formula & symmetry & case & functional & remark & result & measured \\
\hline
orthorhombic Y$_{4}$AgTe$_{3}$ & Cmmm, no. 65 & - & r2SCAN+rVV10 & - & C11 99.0 GPa; C12 23.3 GPa; C13 71.3 GPa; C22 144 GPa; C23 16.6 GPa; C33 105 GPa & - \\
rhombohedral K$_{3}$Ag$_{3}$Bi$_{2}$ & R$\bar{3}$m, no. 166 & - & r2SCAN with spin–orbit coupling & - & VB spin splitting 0.00 meV; valence-band spin-splitting coefficient α 0.00 eV Å; spin splitting of the conduction band 0.00 meV; spin-splitting coefficient α$_{CB}$ 0.00 eV Å & - \\
Ti2Ni2InSb & I-42d & - & r2SCAN with spin–orbit coupling & The undoped crystal's own electrons and holes change the coefficient by 10 μV/K or more up to 10¹⁹ per cm³ at 600 K and up to 10²⁰ at 900 K, and the second set's often at heavier doping and lower temperature too. Those values, of which some even have their sign reversed, hang on the gap, and on giving electrons and holes the same relaxation time. HSE06 gives these bands a gap of 0.60 eV & thermoelectric power of the undoped crystal parallel to the a axis at room temperature -197 μV/K; thermoelectric power of the undoped crystal parallel to the a axis at 600 K -119 μV/K; thermoelectric power of the undoped crystal parallel to the a axis at 900 K -115 μV/K; intrinsic c-axis thermopower at room temperature -273 μV/K; intrinsic c-axis thermopower at 600 K -188 μV/K; intrinsic c-axis thermopower at 900 K -162 μV/K & - \\
CuAl2-type Ta$_{2}$Ni(2 1 1) surface & - & terminated by Ni over Ta & r²SCAN & - & vacuum work function 4.45 eV & - \\
non-crystalline As$_{27}$Si$_{23}$Se$_{50}$ & - & - & r2SCAN+rVV10 & a learned potential made the glass; this method failed its lab check; its conductivities tend to be low & thermal conductivity (Allen-Feldman, 600 K) 0.153 W/(m K) & - \\
Pb2TeS & R-3m & - & r2SCAN+rVV10 & - & electron band mass 0.18 m_0 & - \\
T′-La$_{2}$PdO$_{4}$(1 0 1) surface & - & terminated by O over La & r²SCAN & - & vacuum work function 4.18 eV & - \\
rhombohedral Ba$_{2}$Au$_{6}$ZnGa & R$\bar{3}$m, no. 166 & - & r²SCAN & - & density of states within about 0.4 eV of the Fermi energy 0.394 states/eV per atom & - \\
monoclinic Li$_{2}$Ni(CO$_{3}$)$_{2}$ & P2$_{1}$/c, no. 14 & - & r2SCAN+U & - & effective density of states in the valence band at room temperature 2.2e+20 cm^-3; energy offset ΔE to the next same-spin valence band 0.00 eV; energy separation between the spin-up and spin-down valence-band maxima 0.76 eV & - \\
tetragonal CuMgZnAlTe$_{4}$ & I$\bar{4}$, no. 82 & - & GGA-PBEsol & - & theoretical electronic band gap 1.33 eV & - \\
cubic Sc$_{3}$SnB & Pm$\bar{3}$m, no. 221 & - & r²SCAN & - & C11 206 GPa; C12 28.9 GPa; C44 66.8 GPa & - \\
rhombohedral Be$_{2}$(BO$_{3}$)I & R$\bar{3}$c, no. 167 & - & r²SCAN & - & C11 247 GPa; C12 64.2 GPa; C13 23.0 GPa; C33 117 GPa; C44 9.2 GPa; C14 2.3 GPa & - \\
KCeHgCl6 & P-31c & - & r2SCAN+rVV10 & - & magnetic moment 0.00 μB per atom & - \\
orthorhombic BaBiCuSe$_{3}$ & Cmcm, no. 63 & - & WC & - & theoretical electronic band gap 1.11 eV & - \\
monoclinic CuMnO$_{2}$ & C2/m, no. 12 & - & GGA-PBE & in its own antiferromagnetic order & magnetic moment 0.00 μB per atom & - \\
orthorhombic TiAu$_{4}$Al & Cmmm, no. 65 & - & r²SCAN & - & heat of formation -0.43 eV atom⁻¹ & - \\
rhombohedral Al$_{6}$Sb$_{4}$Te$_{3}$ & R3, no. 146 & - & r2SCAN+rVV10 & - & theoretical electronic band gap 1.41 eV & - \\
monoclinic Y$_{6}$PdP$_{2}$Se$_{3}$ & C2/m, no. 12 & - & r²SCAN & - & resistivity–mean free path product along the worst axis 36.6 ×10⁻¹⁶ Ω m² & - \\
orthorhombic Zr$_{4}$CN$_{3}$ & Pmmm, no. 47 & - & HISS & - & lowest q = 0 optical phonon frequency ν$_{opt}$ (minus sign if imaginary) 150.3 cm⁻¹ & - \\
orthorhombic Sr$_{2}$InAlO$_{5}$ & Cmc2$_{1}$, no. 36 & absolute temperature 300 K & r²SCAN & - & median free path of the heat carriers 21 nm; median heat-carrier speed 2.8 km s⁻¹; median lifetime of the phonons responsible for heat conduction 7.4 ps & - \\
hexagonal AlC$_{2}$ & P6/mmm, no. 191 & at the lattice parameters of AlB$_{2}$ & HISS & - & lowest q = 0 optical phonon frequency ν$_{opt}$ (minus sign if imaginary) -1325 cm⁻¹ & - \\
RbLi6NbO6(10-11) surface & R-3m & - & r²SCAN & - & VBM depth below vacuum 3.62 eV & - \\
monoclinic K$_{3}$Sr$_{2}$SbO$_{6}$ & C2/m, no. 12 & - & r²SCAN & - & Sb–O nearest-neighbor distance 2.04 Å; Sr–O nearest-neighbor distance 2.52 Å; K–O nearest-neighbor distance 2.67 Å & - \\
cubic MnRh$_{5}$Se$_{8}$ & F$\bar{4}$3m, no. 216 & - & r²SCAN & - & pressure derivative of the band gap -14.6 meV/GPa; theoretical hydrostatic deformation potential of the gap (dE_g/dlnV) 1.37 eV; logarithmic volume derivative of the magnetic moment 0.88; B 93.6 GPa & - \\
hexagonal ScCo$_{3}$GeC & P6/mmm, no. 191 & - & r²SCAN & - & resistivity–mean free path product along the worst axis 38.5 ×10⁻¹⁶ Ω m² & - \\
hexagonal Pd$_{2}$CuZn$_{6}$ & P$\bar{6}$2m, no. 189 & - & MACE-MPA-0 (machine-learned potential) & - & lowest q = 0 optical phonon frequency ν$_{opt}$ (minus sign if imaginary) 26.91 cm⁻¹ & - \\
orthorhombic Cr$_{2}$MnAl & Immm, no. 71 & - & r²SCAN & - & volume-normalised absorption cross-section of a small spherical particle in water over 400–700 nm 11 μm²/μm³; volume-normalised absorption cross-section of a small spherical particle in water over 700–1350 nm 4.7 μm²/μm³ & - \\
SiGe (110) (F$\bar{4}$3m) with an AlP (110) (F$\bar{4}$3m) overlayer & - & - & r2SCAN+rVV10 & not checked against measurements & valence band offset of AlP with respect to SiGe -1.50 eV; conduction band offset of AlP with respect to SiGe -0.30 eV & - \\
rhombohedral Y$_{2}$Ga$_{2}$Te & R$\bar{3}$m, no. 166 & - & r²SCAN & metallic, and in good metals electrons carry most of the heat & Wiedemann–Franz electronic thermal conductivity at room temperature 26 W/(m K); K/μ 1.37; longitudinal sound velocity v$_{L}$ 4.79 km s⁻¹; S-wave velocity V$_{S}$ 2.92 km s⁻¹; average sound velocity 3.22 km s⁻¹; Debye characteristic temperature 331 K; κ$_{L}$,min 0.70 W/(m K) & - \\
MgWO4 & C2/m & - & r2SCAN+U & - & heat of formation -2.56 eV atom⁻¹ & MgWO4 (P2/c): formation enthalpy -1516 kJ/mol, or -2.619 eV/atom (298 K) \\
monoclinic Rb$_{5}$TlI$_{6}$ & C2/m, no. 12 & - & r2SCAN+rVV10 & - & V$_{zz}$(Tl) -0.159 ×10²¹ V/m²; asymmetry parameter of the electric field gradient at Tl 0.17 & - \\
monoclinic PbPdSi(P$_{2}$O$_{7}$)$_{2}$ & P2$_{1}$/m, no. 11 & - & r²SCAN & - & electron band mass 14.00 m_0 & - \\